Within MEAM (force field), cubic V (Im$\bar{3}$m) (+1.5% biaxial strain in the (110) plane) is found to have an elastic strain energy of 3.920 meV/atom and a mean biaxial stress (tension positive) of 2.965 GPa. rhombohedral ZnAlPS (R3m) was studied in DFT-PBE, where its mass density equals 3.15 g/cm3, its E$_{hull}$ (compound itself excluded from the hull) equals -9 meV/atom and its energy of cohesion equals 3.51 eV per atom. Within r2SCAN, averaged at 300 K, monoclinic RbNbOI$_4$ (C2) is found to have an average effective mass of holes of 1.09 m_e. Within DFT (LDA), trigonal ScInN$_2$ (P3m1) (-3% biaxial strain in the (0001) plane) is found to have an elastic strain energy of 18.76 meV/atom and a mean biaxial stress (tension positive) of -7.136 GPa.